DFT results

DFT (PBEsol) gives La4Y2O9 in No. 156 a unit cell volume (Z = 1) of 226.2 Å³.
r2SCAN meta-GGA gives BaEuAu2 in Pmn21 a unit cell volume (Z = 2) of 241.3 Å³.
r²SCAN+rVV10 predicts that KAlTa4Te4 in No. 83 has a unit cell volume (Z = 2) of 750.2 Å³ and a volume per atom of 37.51 Å³.
r²SCAN+rVV10 predicts that CaZnN in No. 129 has a unit cell volume (Z = 2) of 92.58 Å³.
r²SCAN+rVV10 predicts that BaLa2Ge2S8 in No. 9 has a unit cell volume of 1338 Å³ and a number of formula units Z of 4.
HISS gives PdAuCu2 in No. 160 a unit cell volume (hexagonal axes) of 172.3 Å³ and a number of atoms in the cell of 12.
PET-OMAD-S+D3(BJ) (machine-learned potential) predicts that Zr2TiSe3H3I3 in No. 8 has a unit cell volume of 437.3 Å³, a number of atoms in the cell of 24 and a volume per atom of 18.22 Å³.
r2SCAN meta-GGA gives ordered Ba2SiTe2.5S1.5 in No. 1 a unit cell volume (14 atoms) of 498.7 Å³.
PET-OMAD-S (machine-learned potential) predicts that Ca2MgS3 in No. 164 has a unit cell volume of 123.5 Å³, a number of atoms in the cell of 6 and a volume per atom of 20.58 Å³.
DFT (PBEsol) predicts that B2 AuMg in No. 221 has a unit cell volume of 34.53 Å³ and a number of atoms in the cell of 2.
r²SCAN+U+rVV10 predicts that Mg3NiO4 in I4/mmm has a unit cell volume (16 atoms) of 147.0 Å³.
r2SCAN meta-GGA gives NbSiC2 in P3m1 a unit cell volume (Z = 2) of 97.98 Å³.